Simulation summary

r²SCAN+rVV10 run on LaO₃ (space group Cmcm) finished: crystal elongation from the Wulff construction = 1.13, equilibrium morphology flatness = 1.82, proportion of the equilibrium particle surface occupied by the dominant facet type = 38 %, mean specific surface energy of the Wulff polyhedron = 0.79 J m-2, ΔE_f (5 nm particle) = -2.279 eV/atom, sphericity of the Wulff shape = 0.846